Computed values

Task: estimate the HSE06 result for monoclinic C₁₂H₉FOS₂ (space group P2₁).
Answer: calculated E_gap 3.13 eV

Q: What does r2SCAN give for monoclinic Zr₇Mn₂ (space group C2/m)?
A: The calculated E_gap is 0.00 eV.

Q: What does HSE06 give for monoclinic MgIn₂GeN₄ (space group Pc)?
A: The calculated E_gap is 2.12 eV.

Q: What does HSE06 give for Al3HS4 (space group C2)?
A: The calculated E_gap is 3.25 eV.

Q: What does HSE06 give for trigonal K₂ZrV₂O₈ (space group P-3)?
A: The calculated E_gap is 5.03 eV.

Q: What does HSE06 give for tetragonal Rb₂Mg₂InCl₇ (space group I4/mmm)?
A: The calculated E_gap is 5.01 eV.

Task: estimate the HISS result for a sheet of monoclinic MgPbBr₄ (space group P2/m) (1 monolayer).
Answer: calculated E_gap 4.16 eV

Task: estimate the HSE06 result for monoclinic Ca₂TeO₅ (space group C2/c).
Answer: calculated E_gap 4.24 eV

Q: What does HSE06 give for tetragonal KNaGa₂Si₂ (space group P4mm)?
A: The calculated E_gap is 0.00 eV.

Q: What does HSE06 give for triclinic MgAuF₅ (space group P-1)?
A: The calculated E_gap is 4.45 eV.

Task: estimate the r2SCAN+rVV10 result for monoclinic TlCuF₂ (space group P2₁/m).
Answer: calculated E_gap 2.22 eV

Task: estimate the SCAN result for RbScS2 (space group P63/mmc).
Answer: calculated E_gap 2.19 eV

Task: estimate the HISS result for the (100) surface of CoIn2 (space group Fddd) (3.9 Å film).
Answer: calculated E_gap 0.00 eV

Q: What does r2SCAN+U+rVV10 give for triclinic Na₂TlVCl₆ (space group P1)?
A: The calculated E_gap is 1.36 eV.

Q: What does HSE06 give for UPu2F8 (space group C2/m)?
A: The calculated E_gap is 0.00 eV.

Q: What does r2SCAN give for monoclinic Li₃CuNp₂S₆ (space group C2/m)?
A: The calculated E_gap is 0.60 eV.

Task: estimate the r2SCAN+rVV10 result for rhombohedral Tl₂YInBr₆ (space group R3).
Answer: calculated E_gap 2.86 eV

Task: estimate the PBEsol result for trigonal MgCd₃SSe₃ (space group P3m1) (-4.5% equibiaxial strain in (0001)).
Answer: calculated E_gap 0.77 eV

Task: estimate the HSE06 result for NiIr2F9 (space group P321).
Answer: calculated E_gap 0.45 eV

Task: estimate the DD-r2SCANH with spin-orbit coupling result for rhombohedral Zn₃BeS₄ (space group R3m).
Answer: calculated E_gap 4.42 eV

Task: estimate the HSE06 result for orthorhombic Fr₂LiAlP₂ (space group Ibam).
Answer: calculated E_gap 2.01 eV

Task: estimate the LDA (VWN) result for HgO (space group R3m).
Answer: calculated E_gap 0.00 eV
When HgO (montroydite, Pnma) is measured, the band gap is 1.9 eV.

Task: estimate the HSE06 result for tetragonal Bi₂CdO₂Se₂ (space group P4₂/nmc).
Answer: calculated E_gap 1.75 eV

Q: What does PBEsol give for HgTl2PbCl4 (space group C2/m) (-1% biaxial strain in the (100) plane)?
A: The calculated E_gap is 1.57 eV.

Task: estimate the HSE06 result for orthorhombic HfTiNi₂W₂ (space group Imm2).
Answer: calculated E_gap 0.00 eV

Task: estimate the HSE06+D3(BJ) result for tetragonal InSe (space group I4/mmm) (remark: doubtful).
Answer: calculated E_gap 0.20 eV
Experiment gives InSe (γ) a band gap of 1.25 eV (direct, bulk).

Task: estimate the HSE06 result for trigonal Na₃InCl₆ (space group P-31c).
Answer: calculated E_gap 5.39 eV

Q: What does GFN1-xTB (tight binding) give for cubic ZrS₂ (space group Fd-3m)?
A: The calculated E_gap is 0.80 eV.
As measured, ZrS2 (1T, P-3m1) has a band gap of 1.68 eV.

Task: estimate the TASK result for IrSi (space group P21/c).
Answer: calculated E_gap 0.00 eV

Q: What does PBEsol+DMFT give for PdS2Cl6 (space group P-1) (at 4 GPa)?
A: The calculated E_gap is 1.51 eV.

Q: What does evGW0@PBEsol give for TlCu2InCl6 (space group R-3) (-2.25% uniaxial strain along [11-20])?
A: The calculated E_gap is 3.27 eV.

Q: What does HSE06 give for Ta2PdS5 (space group C2/m)?
A: The calculated E_gap is 0.00 eV.